DFT results

According to r2SCAN+rVV10, CsRbSeS in P3m1, No. 156 has a 3p-projected electron count per S site in the occupied bands of 4.9 and a VBM-referenced center of mass of the occupied S 3p partial DOS of -1.86 eV.

At the r2SCAN+rVV10 level, C2H12N2O16S3U2 in P1, No. 1 shows a 5f-projected electron count per U site in the occupied bands of 2.6, a VBM-referenced center of mass of the occupied U 5f partial DOS of -1.67 eV, a 2p-projected electron count per C site in the occupied bands of 3.2, a VBM-referenced center of mass of the occupied C 2p partial DOS of -3.75 eV, a 3p-projected electron count per S site in the occupied bands of 1.2 and a VBM-referenced center of mass of the occupied S 3p partial DOS of -6.06 eV.

At the r2SCAN+rVV10 level, Cs3AuBrF in P21/m shows a 5p-projected electron count per Cs site in the occupied bands of 6.0, a VBM-referenced center of mass of the occupied Cs 5p partial DOS of -7.11 eV, a 5d-projected electron count per Au site in the occupied bands of 10, a VBM-referenced center of mass of the occupied Au 5d partial DOS of -0.99 eV, a 4p-projected electron count per Br site in the occupied bands of 5.8 and a VBM-referenced center of mass of the occupied Br 4p partial DOS of -1.36 eV.

According to r²SCAN, Ra2AmReO6 in Fm-3m, No. 225 has a 2p-projected electron count per O site in the occupied bands of 5.0 and a barycentre of the filled part of the O 2p band referenced to the Fermi energy of -4.45 eV.

According to r²SCAN, Sc5RhAl4 in P4/mmm has a 3d-projected electron count per Sc site in the occupied bands of 1.9, a barycentre of the filled part of the Sc 3d band referenced to the Fermi energy of -2.01 eV, a 4d-projected electron count per Rh site in the occupied bands of 8.4, a barycentre of the filled part of the Rh 4d band referenced to the Fermi energy of -2.85 eV, a 3p-projected electron count per Al site in the occupied bands of 2.4 and a barycentre of the filled part of the Al 3p band referenced to the Fermi energy of -2.67 eV.

According to r2SCAN+rVV10, C20H10Cl6O2 in P-1, No. 2 has a 3p-projected electron count per Cl site in the occupied bands of 5.0 and a VBM-referenced center of mass of the occupied Cl 3p partial DOS of -3.11 eV.

At the r2SCAN+U level, Rb2CuV2O4(PO4)2 in P2_1/c, No. 14 shows a 4p-projected electron count per Rb site in the occupied bands of 6.0, a VBM-referenced center of mass of the occupied Rb 4p partial DOS of -8.24 eV, a 3d-projected electron count per Cu site in the occupied bands of 9.2, a VBM-referenced center of mass of the occupied Cu 3d partial DOS of -3.27 eV, a 3d-projected electron count per V site in the occupied bands of 2.9 and a VBM-referenced center of mass of the occupied V 3d partial DOS of -2.82 eV.

At the r²SCAN level, YBO2Te in Cmc21 shows a 5s-projected electron count per Te site in the occupied bands of 1.7, a VBM-referenced center of mass of the occupied Te 5s partial DOS of -10.30 eV, a 5p-projected electron count per Te site in the occupied bands of 4.7 and a VBM-referenced center of mass of the occupied Te 5p partial DOS of -1.76 eV.